DFT results

Compound; Space group; Functional; n_avg (long-wavelength limit, mean over directions)
Ba2PtSe; R-3m, no. 166; DFT (PBEsol); 2.818